First-principles data

formula; symmetry; system; theory; result
CsLiMnCl4; P21/m; -; r2SCAN+U+rVV10; separation of the two highest valence bands in the VBM spin channel 0.27 eV
orthorhombic RbNa5As2; Immm; neutral vacancy on the rubidium sublattice (V_Rb), 32-atom cell; r2SCAN; "average outward relaxation of the first-neighbor shell around the defect -0.087 Å; maximum atomic displacement in the host lattice 0.267 Å"
monoclinic Ba6Te5S; C2/m; -; r2SCAN+rVV10; "average on-site harmonic force constant for barium 60 N/m; average on-site harmonic force constant for tellurium 59 N/m; average on-site harmonic force constant for sulfur 42 N/m"
orthorhombic CaZnGeO4; Cmcm; at 600 K; r2SCAN; "median group velocity of heat-carrying phonons along the direction of highest thermal conductivity 3.2 km s⁻¹; median relaxation time τ of the heat carriers in the direction of maximum thermal conductivity 3.5 ps"